With BLYP, we obtain for tremolite (Ca2Mg5Si8O22(OH)2) an electronic permittivity of 2.68.
Calculations on rhombohedral CdCrF6 (R-3, No. 148) with r²SCAN+U and HSE06 yield an electronic permittivity of 2.54, an ionic permittivity of 4.33, a refractive index of 1.60, a birefringence of 0.023, a reflectance below the gap of 0.053 and an electronic polarisability of 8.64 Å³ per formula unit.
With r²SCAN+U and HSE06, we obtain for kröhnkite-type Na2Mn(SO4)2·2H2O an electronic permittivity of 2.39, an ionic permittivity of 5.15, a refractive index of 1.55, a birefringence of 0.025, a reflectance below the gap of 0.046 and an electronic polarisability of 14.9 Å³ per formula unit. In the lab, it shows a refractive index of 1.553 (at 589 nm, greatest principal value).
Calculations on monoclinic Bi2InS4Cl (C2/m, No. 12) with r²SCAN and r²SCAN+rVV10 yield an electronic permittivity of 9.07, an ionic permittivity of 30.2, a refractive index of 3.01, a birefringence of 0.264, a reflectance below the gap of 0.251 and an electronic polarisability of 32.3 Å³ per formula unit.
With r²SCAN and r²SCAN+rVV10, we obtain for orthorhombic indium sesquiselenide (Imm2, No. 44) an electronic permittivity of 7.04, an ionic permittivity of 4.93, a refractive index of 2.65, a birefringence of 0.033, a reflectance below the gap of 0.205 and an electronic polarisability of 23.2 Å³ per formula unit. Measurements on In2Se3 (phase not stated) find an electronic permittivity of 9.53.
Calculations on triclinic NSe2 (P1, No. 1) with DFT-HSE06 yield an electronic permittivity of 4.72, a refractive index of 2.17, a birefringence of 0.933, a reflectance below the gap of 0.137 and an electronic polarisability of 11.1 Å³ per formula unit.
Calculations on hexagonal Sr4Nb2O9 (P63/m, No. 176) with DFT-r2SCAN yield an electronic permittivity of 3.55, an ionic permittivity of 14.0, a refractive index of 1.89, a birefringence of 0.105, a reflectance below the gap of 0.094 and an electronic polarisability of 25.8 Å³ per formula unit.
Calculations on Ba3PtO6 (C2/m) with DFT-HSE06 yield an electronic permittivity of 6.18, a refractive index of 2.49, a birefringence of 0.113, a reflectance below the gap of 0.182 and an electronic polarisability of 25.5 Å³ per formula unit.
With r²SCAN and r²SCAN+rVV10, we obtain for monoclinic potassium hexaiodotellurate(IV) (P21/c, No. 14) an electronic permittivity of 5.18, an ionic permittivity of 3.37, a refractive index of 2.28, a birefringence of 0.026, a reflectance below the gap of 0.152 and an electronic polarisability of 51.4 Å³ per formula unit.
Calculations on cubic Ga7AlAs8 (F-43m, No. 216) with DFT-r2SCAN yield an electronic permittivity of 11.1, an ionic permittivity of 1.98, a refractive index of 3.34, a birefringence of 0.000, a reflectance below the gap of 0.290 and an electronic polarisability of 67.1 Å³ per formula unit.
With DFT-HSE06, we obtain for SmVO3 (Pnma) an electronic permittivity of 4.79, a refractive index of 2.19, a birefringence of 0.052, a reflectance below the gap of 0.139 and an electronic polarisability of 7.75 Å³ per formula unit.
Calculations on monoclinic Ca2ZnMoO6 (P21/c, No. 14) with DFT-r2SCAN yield an electronic permittivity of 5.03, an ionic permittivity of 28.3, a refractive index of 2.24, a birefringence of 0.038, a reflectance below the gap of 0.147 and an electronic polarisability of 15.8 Å³ per formula unit.